Simulation summary

Formula; Space group; System; Theory; Isochoric volumetric heat capacity [MJ/(m³ K)]; 100 × F_cubic/F_harmonic at classical thermal displacements
Bi2O6SnSr; R3; at T = 300 K; DFT (r2SCAN); 2.24; 16
tetragonal MgO6Sr2W; -; at T = 300 K; DFT (r2SCAN); 2.63; 14